Simulation summary

As2 Ge2 Te5 in P-3m1 | HSE06 with spin-orbit coupling | valley splitting of the valence edge in HSE06: 0.000 meV | share of Rashba's pattern in the conduction edge's spins in HSE06: 0.00 % | share of Rashba's pattern in the valence edge's spins in HSE06: 0.00 %